First-principles data

Formula	Symmetry	Functional	Result
gallium aluminum antimonide Ga4AlSb5	Imm2	r2SCAN+D3(BJ)	cell volume V 570.3 Å³; number of formula units Z 2
Si4GeC2Sn	Cm	PBE	cell volume V 275.0 Å³; number of formula units Z 2
Ta-Pt compound TaPt3	P21/m	revTPSS	cell volume V (16 atoms) 245.4 Å³; volume per atom 15.34 Å³
magnesium cadmium sulfide MgCdS2	R3m	PET-OMAD-S (machine-learned potential)	cell volume V (hexagonal axes) 283.5 Å³; number of formula units Z 3; volume per atom 23.62 Å³
L21 Rh2CuSn	-	r2SCAN	cell volume V (Z = 4) 233.3 Å³; volume per atom 14.58 Å³
lithium calcium osmium oxide LiCa3OsO6	R-3c	r2SCAN	cell volume V (hexagonal axes) 797.3 Å³; number of formula units Z 6
LiMnSi2O6	C2/c	r2SCAN	cell volume V 411.2 Å³; number of formula units Z 4
hcp Sc	P63/mmc	PBE	cell volume V (2 atoms) 49.30 Å³
AlInGa2P3As	Cm	HISS	cell volume V 349.8 Å³; number of formula units Z 2; volume per atom 21.86 Å³
Cu3NbSe2S2	Cmm2	PET-MAD-S 1.6 (machine-learned potential)	cell volume V 347.9 Å³; number of atoms in the cell 16
fluorite-type MgF2	-	HSE06	cell volume V 119.6 Å³; number of atoms in the cell 12; volume per atom 9.967 Å³
Ta-Mn-Mo compound Ta8MnMo	P-1	MACE-MPA-0 (machine-learned potential)	cell volume V (10 atoms) 171.6 Å³
Cd2GaPN4	Pmn21	PET-OMat-S (machine-learned potential)	cell volume V (Z = 2) 203.8 Å³
ordered Mg0.5Cd0.5Ga2O4	F-43m	PBEsol	cell volume V 616.6 Å³; number of atoms in the cell 56
trigonal Se	-	r2SCAN+D3(BJ)	cell volume V (3 atoms) 81.01 Å³; volume per atom 27.00 Å³
EuHCl	P4/nmm	PBEsol	cell volume V 104.6 Å³; number of formula units Z 2
rubidium silver copper telluride RbAg2CuTe2	C2/m	r2SCAN+rVV10	cell volume V 646.1 Å³; number of formula units Z 4
ordered Si0.25Ge0.75O2	P3m1	rigid-ion Morse (force field)	cell volume V (12 atoms) 237.9 Å³
Sr4AlSbO8	C2/m	PET-MAD-S 1.6 (machine-learned potential)	cell volume V (28 atoms) 382.1 Å³
cesium magnesium platinum phosphide CsMgPt5P2	P4/mmm	r2SCAN+rVV10	cell volume V 172.1 Å³; number of atoms in the cell 9
bismuth niobium oxide BiNbO4	Cmc21	WC	cell volume V 328.0 Å³; number of atoms in the cell 24
indium aluminum phosphide In6AlP7	I-4m2	GFN1-xTB (tight binding)	cell volume V (28 atoms) 720.8 Å³
V	Im-3m	LDA	cell volume V (2 atoms) 25.19 Å³
dhcp Pd	-	PBEsol	cell volume V (4 atoms) 58.24 Å³